At the SevenNet-0 (machine-learned potential) level, Ag3Ir (No. 221) shows a cell volume (Z = 1) of 68.01 Å³ and a volume per atom of 17.00 Å³.

At the r²SCAN+U level, Ni5O12Pt3 (No. 161) shows a cell volume (hexagonal axes) of 1222 Å³ and a number of formula units Z of 6.

According to PET-OMat-S (machine-learned potential), B2Co2Hf (No. 139) has a cell volume of 101.5 Å³, a number of atoms in the cell of 10 and a volume per atom of 10.15 Å³.

At the HSE06 level, ordered Cd0.25Zn0.75Se0.25S0.5Te0.25 (No. 44) shows a cell volume of 775.4 Å³, a number of atoms in the cell of 32 and a volume per atom of 24.23 Å³.

According to rigid-ion Morse (force field), GeSiO4 (P21/c) has a cell volume of 106.5 Å³ and a number of atoms in the cell of 12.

At the r²SCAN+U+rVV10 level, Fr6Co2O5 (Cm) shows a cell volume (26 atoms) of 690.6 Å³ and a volume per atom of 26.56 Å³.

According to r2SCAN, AlIr6Zn5 (No. 71) has a cell volume of 324.1 Å³ and a number of atoms in the cell of 24.

According to PBEsol, Al2BiO6Sc (No. 121) has a cell volume of 200.0 Å³ and a number of formula units Z of 2.

At the r2SCAN level, KCN5O2 (Cc) shows a cell volume (36 atoms) of 497.3 Å³.

According to r²SCAN+rVV10, AgBr6K2La (No. 14) has a cell volume of 654.0 Å³ and a number of formula units Z of 2.

According to MS2, AlPd3 (No. 225) has a cell volume (Z = 4) of 230.6 Å³ and a volume per atom of 14.41 Å³.

At the vdW-DF3-opt2 level, Li2SO4·H2O (P21) shows a cell volume (Z = 2) of 203.8 Å³ and a volume per atom of 10.19 Å³.

According to PBE+U, CoMnO6Si2 (No. 15) has a cell volume of 475.6 Å³ and a number of atoms in the cell of 40.

At the rev-vdW-DF2 level, Sn3SiGe4 (P-43m) shows a cell volume (8 atoms) of 220.4 Å³.

According to LDA, CsKCl2 (C2/m) has a cell volume of 227.8 Å³ and a number of atoms in the cell of 8.

At the r2SCAN level, Ti2NbB6 (P6/mmm) shows a cell volume (9 atoms) of 78.75 Å³ and a volume per atom of 8.750 Å³.

At the HSE06 level, GdO3Ru (No. 62) shows a cell volume of 233.4 Å³ and a number of atoms in the cell of 20.

At the r²SCAN+rVV10 level, AgSeTl (No. 62) shows a cell volume (Z = 4) of 289.0 Å³.

At the r2SCAN level, LaMgZn (P-62m) shows a cell volume of 227.1 Å³, a number of formula units Z of 3 and a volume per atom of 25.23 Å³.

According to r2SCAN, IrPZr (No. 62) has a cell volume of 184.4 Å³ and a number of atoms in the cell of 12.

According to r2SCAN, Cu2GeS4Sr (No. 154) has a cell volume of 496.2 Å³, a number of atoms in the cell of 24 and a volume per atom of 20.68 Å³.

According to r2SCAN, CaGe2Mg (No. 62) has a cell volume (Z = 4) of 371.0 Å³.

According to SevenNet-0 (machine-learned potential), Mg4Zr4Pd7Pt (Cm) has a cell volume (32 atoms) of 588.7 Å³ and a volume per atom of 18.40 Å³.

At the HSE06 level, Ba2S2Te2Zr (No. 139) shows a cell volume (14 atoms) of 441.6 Å³.

According to PBEsol+D3(BJ), Au5In2Sn2 (No. 164) has a cell volume of 182.8 Å³ and a number of atoms in the cell of 9.

According to r2SCAN, CrO25Si11 (No. 1) has a cell volume of 597.5 Å³, a number of formula units Z of 1 and a volume per atom of 16.15 Å³.

According to r²SCAN+U, LiNiO4Rh (No. 74) has a cell volume of 289.0 Å³ and a number of atoms in the cell of 28.

According to r²SCAN+rVV10, AgCdCuGeS2Se2 (No. 5) has a cell volume (Z = 2) of 361.0 Å³.

At the PET-MAD-S 1.6 (machine-learned potential) level, Si2Sr (No. 164) shows a cell volume of 70.36 Å³ and a number of formula units Z of 1.

According to PBEsol, MgPb4SSe4 (No. 87) has a cell volume (20 atoms) of 526.7 Å³.

According to MACE-MPA-0 (machine-learned potential), AlGa3NPSb2 (No. 6) (remark: doubtful: it relaxed to a cell whose proportions differ from the given one's by over 8%) has a cell volume (Z = 1) of 169.5 Å³.

According to MACE-MPA-0 (machine-learned potential), La2P2RhRu3Si2 (No. 5) has a cell volume of 346.1 Å³ and a number of atoms in the cell of 20.